First-principles data

r²SCAN run on cubic CrRh₂S₄ (space group Fd3̄m) finished: net magnetic moment = 0.00 μB/formula unit
r²SCAN+U run on monoclinic CaCr₂NaO₆ (space group Pc) finished: net magnetic moment = 0.00 μB/formula unit
GGA-PBE run on double perovskite Ba₂O₆RuY (remark: other calculations of this phase find no net moment) finished: net magnetic moment = 3.00 μB/formula unit
r²SCAN run on monoclinic C₂FeY (space group Cc) finished: net magnetic moment = 0.00 μB/formula unit
r²SCAN+rVV10 run on orthorhombic Sb₄Sc₅Se (space group Immm) finished: net magnetic moment = 0.00 μB/formula unit
r²SCAN run on rhombohedral In₂Nb₂Rh₃ (space group R3̄m) finished: net magnetic moment = 1.20 μB/formula unit
GGA-PBEsol run on Ti3InB (space group Pm-3m) finished: net magnetic moment = 0.00 μB/formula unit
HSE run on monoclinic AgO₇TlV₂ (space group C2) finished: net magnetic moment = 0.00 μB/formula unit